Zr2Co2Pb (space group P4/mbm, #127) by r2SCAN → density ρ 9.41 g cm⁻³, energy above the convex hull of competing phases 37 meV per atom, E_coh 4.99 eV per atom, electronic DOS g(E_F) 0.27 per eV per atom
Ca6Ag5Bi (space group Immm) by r2SCAN → zz component of the Bi electric-field-gradient tensor in its principal axis system -6.01 ×10²¹ V/m², EFG asymmetry (Bi) 0.52, size of the Bi NMR quadrupolar coupling C_Q 61.3 MHz, highest-frequency Bi NQR line 9.99 MHz
Zr4W3 (space group P6/mmm, #191) by r2SCAN → ε″ (interband, 3 eV) 17, ε″ (interband, 5 eV) 11
Ti4Pd (space group I4/mmm, #139) by optB86b-vdW → average volume per atom 16.2 A^3/atom
TeSe4 (space group Cc, #9) by r2SCAN+rVV10 and r2SCAN → dimensionless Fröhlich coupling strength for electrons 1.08, polaron binding energy E_pol (electron) 17 meV
B2 NiMn, +0.8% [110] uniaxial strain by r2SCAN-L → density of states within about 0.2 eV of the Fermi energy 0.661 states/eV per atom, ⟨v_F⟩ 3.479 10⁵ m/s, spin polarisation near the Fermi level -55.19 %, maximum local spin moment 3.697 μ_B, E(ε) − E(0) 0.620 meV per atom, σ (uniaxial, tension positive) -0.341 GPa
Y6Mg23Pt (space group Fm-3m, #225) by r2SCAN → L* (CIELAB colour) 87, a* value 0.00, CIELAB yellow-blue coordinate b* 0.00, C* 0.00
CuTi2O2(PO4)2 (space group P21/c, #14) by r2SCAN → net spin moment 0.00 Bohr magnetons per atom
CoSb on 6H-SiC(000-1) by r2SCAN → specific interfacial energy 1.75 J m⁻²
CrPuO3 (space group Pnma) by r2SCAN+U → magnitude of m_s(Cr) with SOC 2.35 μ_B, magnitude of m_s(Pu) with SOC 4.26 μ_B, net μ_spin (SOC) 4.85 μB per formula unit
Pb2MnNpS5 (space group Cmc21, #36) by r2SCAN → per-atom electron population of the occupied Np(5f) states 3.9, neptunium 5f band centre (filled states only, valence band top at zero) -0.77 eV, per-atom electron population of the occupied S(3p) states 4.7, sulfur 3p band centre (filled states only, valence band top at zero) -2.27 eV
SbO(PO4) (space group Fddd) by r2SCAN → hole effective mass along a 2.5 mₑ, hole effective mass along the c axis 8.7 mₑ, b-axis hole mass m_h,b 20 mₑ